Computed values

Within PBEsol, Fe$_{2}$Pd$_{2}$Ni$_{5}$ (space group C2/m) is found to have a magnetic moment per formula unit of 9.52 μB.
Ba$_{4}$Fe$_{6}$O$_{12}$(SeO$_{4}$) (space group I-43m) was studied in r2SCAN+rVV10, where its magnetic moment per formula unit equals 0.00 μB.